Calculated properties

Compound  Symmetry  Theory  Result
C4TaV3  Pm-3m, no. 221  HSE06  unit cell volume 75.10 Å³; number of formula units Z 1
GaPdSr2  Amm2, no. 38  r2SCAN+rVV10  unit cell volume 233.1 Å³; number of formula units Z 2
Bi2SeTe2  R-3m, no. 166  SevenNet-0+D3(BJ) (machine-learned potential)  unit cell volume (hexagonal axes) 474.9 Å³; number of atoms in the cell 15; volume per atom 31.66 Å³
Ge5O12Si  Cm, no. 8  r2SCAN  unit cell volume 515.4 Å³; number of formula units Z 2
PdPtB  Fdd2  r2SCAN  unit cell volume 610.1 Å³; number of formula units Z 16
I2LiRb  Cmcm, no. 63  PBEsol  unit cell volume 615.0 Å³; number of formula units Z 4
Cu4STe5Zr2  Cm, no. 8  PET-OMAD-S (machine-learned potential)  unit cell volume (24 atoms) 560.6 Å³; volume per atom 23.36 Å³
AlGaIn2S2Se4  P1, no. 1  PBE  volume of the unit cell 228.5 Å³; number of formula units Z 1
Ni11O12  P3112, no. 151  r2SCAN+U  volume of the conventional unit cell (Z = 3) 643.1 Å³
AsBr2Ca4Sb  I-4m2, no. 119  r2SCAN  unit-cell volume (16 atoms) 480.3 Å³
CuAu-type In0.5Ga0.5P  -  B3LYP  unit cell volume (4 atoms) 95.48 Å³
Cl2La2Se  R-3m, no. 166  r2SCAN+D4  unit cell volume (hexagonal axes, 15 atoms) 443.6 Å³
Mg23TeY6  Fm-3m, no. 225  r2SCAN  unit cell volume 2948 Å³; number of formula units Z 4; volume per atom 24.57 Å³
F6SnZr  Fm-3m, no. 225  r2SCAN  unit cell volume (Z = 4) 688.0 Å³; volume per atom 21.50 Å³
Hg4S3Se  Cm  HSE06  volume of the unit cell 429.0 Å³; number of atoms in the cell 16
F2Na  I4/mmm, no. 139  r2SCAN  cell volume V 73.02 Å³; number of formula units Z 2